Calculated properties

| Crystal | Space group | System | Theory | Result |
|---|---|---|---|---|
| cubic Pb$_{2}$AlTaO$_{6}$ (lead aluminum tantalum oxide) | Fm$\bar{3}$m, no. 225 | - | PBEsol, harmonic | ratio of upper to lower edge frequency of the lowest phonon band gap (PBEsol, 1 if no gap) 1.03; phonon zero-point energy (ZPE) with the PBEsol functional 56.8 meV per atom; vibrational contribution to the entropy at T = 298 K from DFT-PBEsol 267 J/(mol K) |
| B2 YZn | - | - | PBEsol, harmonic | ratio of upper to lower edge frequency of the lowest phonon band gap (PBEsol, 1 if no gap) 1; phonon zero-point energy (ZPE) with the PBEsol functional 21.0 meV per atom; vibrational contribution to the entropy at T = 298 K from DFT-PBEsol 84.0 J/(mol K) |
| ScSb | P63/mmc | element: Sc | PBEsol, harmonic | ratio of upper to lower edge frequency of the lowest phonon band gap (PBEsol, 1 if no gap) 1.2; phonon zero-point energy (ZPE) with the PBEsol functional 28.5 meV per atom; vibrational contribution to the entropy at T = 298 K from DFT-PBEsol 70.8 J/(mol K); normalized first moment of the Sc partial phonon DOS (PBEsol) 190 1/cm; mean force constant of Sc (PBEsol) 102 N/m; Sc RMS thermal displacement per Cartesian direction at 0 K from PBEsol 0.0475 Å |
| hexagonal LaRh$_{6}$Si$_{4}$ (lanthanum rhodium silicide) | P$\bar{6}$m2, no. 187 | - | PBEsol, harmonic | ratio of upper to lower edge frequency of the lowest phonon band gap (PBEsol, 1 if no gap) 1.08; phonon zero-point energy (ZPE) with the PBEsol functional 41.3 meV per atom; vibrational contribution to the entropy at T = 298 K from DFT-PBEsol 297 J/(mol K) |
| trigonal PtBeSi$_{3}$ (platinum beryllium silicide) | P3m1, no. 156 | - | PBEsol, harmonic | ratio of upper to lower edge frequency of the lowest phonon band gap (PBEsol, 1 if no gap) 1.12; phonon zero-point energy (ZPE) with the PBEsol functional 52.0 meV per atom; vibrational contribution to the entropy at T = 298 K from DFT-PBEsol 126.5 J/(mol K) |
| PbSnO3 | R3c | - | PBEsol, harmonic | ratio of upper to lower edge frequency of the lowest phonon band gap (PBEsol, 1 if no gap) 1.1; phonon zero-point energy (ZPE) with the PBEsol functional 50.5 meV per atom; vibrational contribution to the entropy at T = 298 K from DFT-PBEsol 135.5 J/(mol K); constant-volume heat capacity at 298 K (PBEsol, harmonic approximation) 105.0 J/(mol K) |
| rhombohedral CdZnTe$_{2}$ (cadmium zinc telluride) | R3m, no. 160 | - | PBEsol, harmonic | ratio of upper to lower edge frequency of the lowest phonon band gap (PBEsol, 1 if no gap) 1; phonon zero-point energy (ZPE) with the PBEsol functional 20.8 meV per atom; vibrational contribution to the entropy at T = 298 K from DFT-PBEsol 180.0 J/(mol K) |
| tetragonal thallium indium selenide (TlInSe2) | I4/mcm, no. 140 | element: Tl | PBEsol, harmonic | ratio of upper to lower edge frequency of the lowest phonon band gap (PBEsol, 1 if no gap) 1.22; phonon zero-point energy (ZPE) with the PBEsol functional 18.6 meV per atom; vibrational contribution to the entropy at T = 298 K from DFT-PBEsol 198.4 J/(mol K); constant-volume heat capacity at 298 K (PBEsol, harmonic approximation) 97.2 J/(mol K); normalized first moment of the Tl partial phonon DOS (PBEsol) 39 1/cm |